DFT results

At the r2SCAN level, langasite-type Ca$_{3}$Al$_{3}$TaSi$_{2}$O$_{14}$ (remark: signs depend on the cell's orientation) shows an ionic Pockels coefficient r11 of 0.60 pm/V and an ionic Pockels coefficient r41 of -0.06 pm/V. At the r2SCAN level, CaMg$_{3}$Si$_{4}$O$_{12}$ (C2) (remark: signs depend on the cell's orientation) shows an ionic Pockels coefficient r22 of 0.57 pm/V, an ionic Pockels coefficient r12 of 0.40 pm/V, an ionic Pockels coefficient r61 of 0.21 pm/V, an ionic Pockels coefficient r32 of -0.17 pm/V, an ionic Pockels coefficient r43 of -0.13 pm/V and an ionic Pockels coefficient r63 of -0.13 pm/V. At the r2SCAN level, ScGaO$_{3}$ (P6$_{3}$cm) (remark: signs depend on the cell's orientation) shows an ionic Pockels coefficient r33 of -1.12 pm/V, an ionic Pockels coefficient r51 of 0.47 pm/V and an ionic Pockels coefficient r13 of -0.03 pm/V. According to r2SCAN and r2SCAN+rVV10, Ag$_{2}$SiTe$_{3}$ (Cmc2$_{1}$) (remark: signs depend on the cell's orientation) has an ionic Pockels coefficient r33 of -0.72 pm/V, an ionic Pockels coefficient r51 of 0.93 pm/V, an ionic Pockels coefficient r13 of 0.22 pm/V, an ionic Pockels coefficient r23 of 0.56 pm/V and an ionic Pockels coefficient r42 of 0.79 pm/V. At the r2SCAN level, defect chalcopyrite HgAl$_{2}$Se$_{4}$ (I$\bar{4}$) (remark: signs depend on the cell's orientation) shows an ionic Pockels coefficient r41 of -2.36 pm/V, an ionic Pockels coefficient r63 of -2.12 pm/V, an ionic Pockels coefficient r51 of 0.29 pm/V and an ionic Pockels coefficient r13 of -0.01 pm/V. At the r2SCAN and r2SCAN+rVV10 level, Te$_{2}$SeO$_{7}$ (Pmn2$_{1}$) (remark: signs depend on the cell's orientation) shows an ionic Pockels coefficient r33 of 5.28 pm/V, an ionic Pockels coefficient r51 of 4.48 pm/V, an ionic Pockels coefficient r23 of -1.83 pm/V, an ionic Pockels coefficient r13 of 0.69 pm/V and an ionic Pockels coefficient r42 of -1.08 pm/V. According to r2SCAN, MgSc2SnO6 (R3) (remark: signs depend on the cell's orientation) has an ionic Pockels coefficient r33 of 3.42 pm/V, an ionic Pockels coefficient r22 of -1.12 pm/V, an ionic Pockels coefficient r11 of -0.71 pm/V, an ionic Pockels coefficient r13 of -0.57 pm/V, an ionic Pockels coefficient r51 of -0.11 pm/V and an ionic Pockels coefficient r41 of -0.41 pm/V. At the r2SCAN level, chalcopyrite ZnSiN$_{2}$ (remark: signs depend on the cell's orientation) shows an ionic Pockels coefficient r41 of 0.22 pm/V. According to r2SCAN, Mg$_{2}$ZrSnO$_{6}$ (R3) (remark: signs depend on the cell's orientation) has an ionic Pockels coefficient r33 of 2.57 pm/V, an ionic Pockels coefficient r13 of -1.85 pm/V, an ionic Pockels coefficient r22 of -0.66 pm/V, an ionic Pockels coefficient r11 of 0.35 pm/V, an ionic Pockels coefficient r41 of 0.38 pm/V and an ionic Pockels coefficient r51 of 0.39 pm/V. At the r2SCAN level, BiMgO$_{3}$ (R3) (remark: signs depend on the cell's orientation) shows an ionic Pockels coefficient r33 of -3.00 pm/V, an ionic Pockels coefficient r51 of 2.77 pm/V, an ionic Pockels coefficient r41 of -3.83 pm/V, an ionic Pockels coefficient r11 of -1.91 pm/V, an ionic Pockels coefficient r13 of 1.21 pm/V and an ionic Pockels coefficient r22 of -1.07 pm/V. According to r2SCAN and r2SCAN+rVV10, MgIn2Te2Se2 (C2) (remark: signs depend on the cell's orientation) has an ionic Pockels coefficient r12 of 1.67 pm/V, an ionic Pockels coefficient r61 of 0.02 pm/V, an ionic Pockels coefficient r43 of -1.06 pm/V, an ionic Pockels coefficient r32 of -0.55 pm/V, an ionic Pockels coefficient r41 of 0.33 pm/V and an ionic Pockels coefficient r52 of 0.17 pm/V. According to r2SCAN, MgZn2S3 (Imm2) (remark: signs depend on the cell's orientation) has an ionic Pockels coefficient r13 of 0.32 pm/V, an ionic Pockels coefficient r51 of 0.14 pm/V, an ionic Pockels coefficient r23 of -0.19 pm/V, an ionic Pockels coefficient r42 of -0.12 pm/V and an ionic Pockels coefficient r33 of -0.04 pm/V. At the r2SCAN and r2SCAN+U level, BaNiTeO6 (P312) (remark: signs depend on the cell's orientation) shows an ionic Pockels coefficient r41 of -0.77 pm/V and an ionic Pockels coefficient r22 of 1.02 pm/V. At the r2SCAN and r2SCAN+rVV10 level, Mg$_{2}$HgTe$_{3}$ (Cc) (remark: signs depend on the cell's orientation) shows an ionic Pockels coefficient r33 of 3.79 pm/V, an ionic Pockels coefficient r21 of 2.29 pm/V, an ionic Pockels coefficient r62 of 1.72 pm/V, an ionic Pockels coefficient r11 of -1.46 pm/V, an ionic Pockels coefficient r23 of -1.63 pm/V and an ionic Pockels coefficient r51 of -1.55 pm/V. According to r2SCAN, MgZnSi$_{2}$As$_{4}$ (I$\bar{4}$) (remark: signs depend on the cell's orientation) has an ionic Pockels coefficient r63 of 0.42 pm/V, an ionic Pockels coefficient r41 of 0.54 pm/V, an ionic Pockels coefficient r13 of -0.04 pm/V and an ionic Pockels coefficient r51 of 0.00 pm/V.